Q: What does r2SCAN shifted to the HSE06 gap + SOC give for Li3BiO(OH)4·2H2O [P-1]?
A: The onset of direct absorption at 1 per μm is 5.27 eV, the computed onset above band gap is 0.12 eV, the onset of direct absorption at 10 per μm is 5.33 eV, the direct absorption at 589 nm is 0.00 per μm and the efficiency of an ideal solar cell 0.5 μm thick by direct absorption is 0.0 %.

Q: What does r2SCAN+rVV10 shifted to the HSE06 gap give for C13H19F2NO5 [P-1]?
A: The onset of direct absorption at 1 per μm is 4.27 eV, the computed onset above band gap is 0.03 eV, the onset of direct absorption at 10 per μm is 4.27 eV, the direct absorption at 589 nm is 0.00 per μm and the efficiency of an ideal solar cell 0.5 μm thick by direct absorption is 0.0 %.

Task: estimate the r2SCAN+rVV10 shifted to the HSE06 gap result for SiBCNH3Cl5 [P21/m].
Answer: onset of direct absorption at 1 per μm 6.49 eV, computed onset above band gap 0.21 eV, onset of direct absorption at 10 per μm 6.49 eV, direct absorption at 589 nm 0.00 per μm and efficiency of an ideal solar cell 0.5 μm thick by direct absorption 0.0 %

Task: estimate the r2SCAN+rVV10 shifted to the HSE06 gap result for Ba2HBr2F [P-4m2].
Answer: onset of direct absorption at 1 per μm 4.97 eV, computed onset above band gap 0.10 eV, onset of direct absorption at 10 per μm 5.87 eV, direct absorption at 589 nm 0.00 per μm and efficiency of an ideal solar cell 0.5 μm thick by direct absorption 0.0 %